Calculated properties

| Formula | Space group | Case | Functional | T_c (anisotropic Eliashberg, r2SCAN, any SOC correction included) [K] |
|---|---|---|---|---|
| B4MgNa | P6/mmm, hexagonal | spin-orbit: if heavy | anisotropic Eliashberg theory in r2SCAN | 46.2 |